DFT results

| compound | space group | method | result |
|---|---|---|---|
| CsRbSn2O3 | C2 | r²SCAN | cell volume (Z = 4) 695.7 Å³ |
| TiSiO4 | C2 | r2SCAN+rVV10 | cell volume (Z = 4) 393.1 Å³ |
| Ti7Ru4Cu4 | I4/mmm | r²SCAN | cell volume 421.8 Å³; number of atoms in the cell 30; volume per atom 14.06 Å³ |
| CdO | R3m | GGA-PBEsol | cell volume (hexagonal axes, Z = 15) 483.2 Å³ |
| ErSCl | Pmmn | r2SCAN+rVV10 | cell volume 154.4 Å³; number of atoms in the cell 6; volume per atom 25.73 Å³ |
| Cs2MgBr4 | I4/mmm | MS1 | cell volume 534.4 Å³; number of formula units Z 2 |
| Cd4HfSnO8 | P2/m | r²SCAN | cell volume 180.3 Å³; number of atoms in the cell 14; volume per atom 12.88 Å³ |
| scheelite-type SrWO4 | - | r2SCAN+rVV10 | cell volume 345.6 Å³; number of atoms in the cell 24; volume per atom 14.40 Å³ |
| LiIn | Pm-3m | optB88-vdW | cell volume (2 atoms) 39.87 Å³ |
| BaIn2O4 | R-3m | rev-vdW-DF2 | cell volume (hexagonal axes) 365.6 Å³; number of atoms in the cell 21 |
| β1-Ni3Si | - | MACE-MPA-0 (machine-learned potential) | cell volume 43.08 Å³; number of atoms in the cell 4; volume per atom 10.77 Å³ |
| Fe2Al2Si3 | Im-3m | r²SCAN | cell volume 546.4 Å³; number of atoms in the cell 42; volume per atom 13.01 Å³ |
| Na2Ta3Se9 | Amm2 | r²SCAN | cell volume 707.8 Å³; number of formula units Z 2 |
| ZnNiCu | Imma | PET-OMat-S (machine-learned potential) | cell volume 153.4 Å³; number of atoms in the cell 12 |
| KInI2 | P4/mmm | r2SCAN+rVV10 | cell volume 167.2 Å³; number of atoms in the cell 4 |
| YFeSi | P4/nmm | GGA-PBEsol | cell volume 102.8 Å³; number of formula units Z 2; volume per atom 17.13 Å³ |